First-principles data

Within r2SCAN+SOC, silver diphosphide in No. 14 (remark: The undoped crystal's own electrons and holes change the coefficient by 10 μV/K or more up to 10¹⁸ per cm³ at 900 K, and the second set's often at heavier doping and lower temperature too. Those values hang on the gap, and on giving electrons and holes the same relaxation time. r2SCAN usually makes a gap too narrow. HSE06 gives these bands a gap of 1.23 eV) is found to have a ni(600 K) of 1.6e+16 cm⁻³ and a ni(900 K) of 5.5e+17 cm⁻³.
Within r2SCAN+SOC, MgCdO2 in No. 8 is found to have a ni(900 K) of 1.4e+16 cm⁻³.
Within HSE06+SOC, Mg2ScNbN4 in No. 10 is found to have a ni(600 K) of 1.2e+15 cm⁻³ and a ni(900 K) of 8.9e+16 cm⁻³.
La5Pb3P in No. 193 was studied in r2SCAN+SOC (remark: The undoped crystal's own electrons and holes change the coefficient by 10 μV/K or more up to 10²⁰ per cm³ at 300 K, up to 10²¹ at 600 K and up to 10²¹ at 900 K, and the second set's often at heavier doping and lower temperature too. Those values, of which some even have their sign reversed, hang on the gap, and on giving electrons and holes the same relaxation time. r2SCAN can close a real gap. HSE06 gives these bands no gap), where its ni(300 K) equals 5.8e+19 cm⁻³, its ni(600 K) equals 2.1e+20 cm⁻³ and its ni(900 K) equals 4.5e+20 cm⁻³.